silver cadmium fluoride (Ag3CdF6) in P2_1/c was studied in DFT (r2SCAN), where its E_above_hull equals 37 meV atom⁻¹, its cohesive energy equals 3.07 eV/atom and its density equals 6.19 g cm⁻³.
calcium tantalum oxide (Ca4Ta2O9) in P6_3/m was studied in DFT (r2SCAN), where its E_above_hull equals 34 meV atom⁻¹, its cohesive energy equals 6.63 eV/atom, its density equals 5.32 g cm⁻³ and its ΔE_f with SOC equals -3.307 eV/atom.
Within DFT (r2SCAN), LiH2C5O4 in P-1 is found to have an E_above_hull of 135 meV atom⁻¹, a cohesive energy of 5.54 eV/atom and a density of 1.76 g cm⁻³.
Within r²SCAN+U, KCe(SO4)2 in P-1 is found to have an E_above_hull of 0.0 meV atom⁻¹ and a density of 3.84 g cm⁻³.
C8H10CoN4O6S2 in P-1 was studied in r²SCAN+rVV10, where its E_above_hull equals 133 meV atom⁻¹, its cohesive energy equals 4.81 eV/atom and its density equals 2.11 g cm⁻³.
Within r²SCAN+rVV10, potassium yttrium selenide (KYSe2) in R-3m is found to have an E_above_hull of 0.0 meV atom⁻¹, a cohesive energy of 4.73 eV/atom and a density of 4.16 g cm⁻³.
Within r²SCAN+rVV10, LuScS2Cl2 in Pmm2 is found to have an E_above_hull of 13 meV atom⁻¹, a cohesive energy of 5.33 eV/atom and a density of 4.08 g cm⁻³.
C7H16N2O4S in P-1 was studied in r²SCAN+rVV10, where its E_above_hull equals 174 meV atom⁻¹, its cohesive energy equals 4.24 eV/atom and its density equals 1.56 g cm⁻³.
Within r²SCAN+rVV10, Ba2GeSe5 in P2_1/c is found to have an E_above_hull of 0.0 meV atom⁻¹, a cohesive energy of 4.17 eV/atom and a density of 5.24 g cm⁻³.
ordered Rb2Sn0.5Si0.5S3 in Cm was studied in r²SCAN+rVV10, where its E_above_hull equals 7 meV atom⁻¹, its cohesive energy equals 3.72 eV/atom, its density equals 3.07 g cm⁻³ and its ΔE_f with SOC equals -1.212 eV/atom.
lithium lanthanum indium oxide (Li2LaInO4) in I-42m was studied in DFT (r2SCAN), where its E_above_hull equals 49 meV atom⁻¹, its cohesive energy equals 5.05 eV/atom and its density equals 5.50 g cm⁻³.
Ba(BF4)F in Pmn21 was studied in DFT (r2SCAN), where its E_above_hull equals 0.0 meV atom⁻¹, its cohesive energy equals 5.46 eV/atom and its density equals 4.25 g cm⁻³.
Within r²SCAN+rVV10, HgPoCl in C2/m is found to have an E_above_hull of 51 meV atom⁻¹, a cohesive energy of 1.96 eV/atom, a density of 7.52 g cm⁻³ and a ΔE_f with SOC of -0.434 eV/atom.
YN in P63/mmc was studied in DFT (r2SCAN), where its E_above_hull equals 105 meV atom⁻¹, its cohesive energy equals 6.31 eV/atom and its density equals 4.98 g cm⁻³. When YN (Fm-3m) is measured, the cohesive energy is 1197 kJ/mol (heats of formation). When YN (phase not stated) is measured, the density is 5.9 g/cm³ (theoretical density, cubic).
rubidium thallium plutonium fluoride (RbTlPuF6) in P-31c was studied in DFT (r2SCAN), where its E_above_hull equals 73 meV atom⁻¹, its cohesive energy equals 4.50 eV/atom, its density equals 5.76 g cm⁻³ and its ΔE_f with SOC equals -3.230 eV/atom.
LiLu(CN2)2 in Pbcn was studied in DFT (r2SCAN), where its E_above_hull equals 0.0 meV atom⁻¹, its cohesive energy equals 5.91 eV/atom and its density equals 4.35 g cm⁻³.
lithium cadmium iridium fluoride (Li2CdIrF8) in Cmmm was studied in DFT (r2SCAN), where its E_above_hull equals 59 meV atom⁻¹, its cohesive energy equals 3.90 eV/atom, its density equals 5.34 g cm⁻³ and its ΔE_f with SOC equals -2.381 eV/atom.
Within DFT (r2SCAN), rubidium potassium cadmium fluoride (RbK2CdF5) in Immm is found to have an E_above_hull of 21 meV atom⁻¹, a cohesive energy of 3.67 eV/atom and a density of 3.63 g cm⁻³.
bismuth manganese telluride (Bi6MnTe10) in R-3m was studied in r²SCAN+rVV10, where its E_above_hull equals 4 meV atom⁻¹, its cohesive energy equals 2.87 eV/atom, its density equals 7.49 g cm⁻³ and its ΔE_f with SOC equals -0.229 eV/atom.
NbOIBr2 in C2 was studied in r²SCAN+rVV10, where its E_above_hull equals 0.0 meV atom⁻¹, its cohesive energy equals 4.26 eV/atom, its density equals 4.75 g cm⁻³ and its ΔE_f with SOC equals -1.447 eV/atom.
HfNb6Cl18 in R-3 was studied in r²SCAN+rVV10, where its E_above_hull equals 0.0 meV atom⁻¹, its cohesive energy equals 4.57 eV/atom, its density equals 3.73 g cm⁻³ and its ΔE_f with SOC equals -1.733 eV/atom.
CaFeTeO6 in P-31c was studied in r²SCAN+U, where its E_above_hull equals 34 meV atom⁻¹, its density equals 4.65 g cm⁻³ and its ΔE_f with SOC equals -1.812 eV/atom.
C11H16ClNO2 in P-1 was studied in r²SCAN+rVV10, where its E_above_hull equals 136 meV atom⁻¹, its cohesive energy equals 4.61 eV/atom and its density equals 1.39 g cm⁻³.
Within DFT (r2SCAN), lithium cerium actinium sulfide (LiCeAc2S5) in Cmc2_1 is found to have an E_above_hull of 27 meV atom⁻¹, a cohesive energy of 5.36 eV/atom, a density of 5.66 g cm⁻³ and a ΔE_f with SOC of -2.312 eV/atom.
CaCu2Si8O20 in P-42_1c was studied in DFT (r2SCAN), where its E_above_hull equals 71 meV atom⁻¹, its cohesive energy equals 5.96 eV/atom and its density equals 2.99 g cm⁻³.
Within r²SCAN+rVV10, Na7O2I3 in Cmmm is found to have an E_above_hull of 24 meV atom⁻¹, a cohesive energy of 2.93 eV/atom, a density of 3.41 g cm⁻³ and a ΔE_f with SOC of -1.425 eV/atom.
Within r²SCAN+rVV10, lithium cerium uranium selenide (LiCeUSe4) in Imma is found to have an E_above_hull of 92 meV atom⁻¹, a cohesive energy of 4.95 eV/atom and a density of 5.55 g cm⁻³.
barium neptunium selenide (BaNpSe3) in Pnma was studied in r²SCAN+rVV10, where its E_above_hull equals 0.0 meV atom⁻¹, its cohesive energy equals 5.02 eV/atom and its density equals 6.84 g cm⁻³.
potassium osmium oxide (K4OsO6) in R-3c was studied in DFT (r2SCAN), where its E_above_hull equals 0.0 meV atom⁻¹, its cohesive energy equals 4.16 eV/atom, its density equals 3.94 g cm⁻³ and its ΔE_f with SOC equals -1.565 eV/atom.
Within r²SCAN+U+rVV10, iron plutonium chloride (Fe2PuCl8) in C2/m is found to have an E_above_hull of 114 meV atom⁻¹, a density of 3.59 g cm⁻³ and a ΔE_f with SOC of -1.491 eV/atom.
Within DFT (r2SCAN), V2O2(CN2) in P-3m1 is found to have an E_above_hull of 124 meV atom⁻¹, a cohesive energy of 6.01 eV/atom and a density of 4.07 g cm⁻³.
BaVOF4 in Fdd2 was studied in r²SCAN+U, where its E_above_hull equals 15 meV atom⁻¹ and its density equals 4.65 g cm⁻³.